formula; symmetry; method; result
ErNiGa5; P4/mmm; DFT-PBEsol; "unit cell volume 115.4 Å³; number of formula units Z 1"
Sc₃Ni₂PtBi₃; I-4m2, #119; r²SCAN+rVV10; "unit cell volume 372.4 Å³; number of atoms in the cell 18"
MgCdZn₂Se₄; I-4, #82; DFT (r2SCAN); "unit cell volume 400.3 Å³; number of formula units Z 2"
Hf2BI; P63/mmc; DFT (r2SCAN); "unit cell volume 155.4 Å³; number of atoms in the cell 8; volume per atom 19.43 Å³"